r2SCAN meta-GGA run on Sr₃ZnGa₃ (C2/m) finished: N_4d(EF) of Sr in states/(eV·Sr atom) = 0.55, N_3d(EF) of Zn in states/(eV·Zn atom) = 0.012, N_4s(EF) of Ga in states/(eV·Ga atom) = 0.021, N_4p(EF) of Ga in states/(eV·Ga atom) = 0.80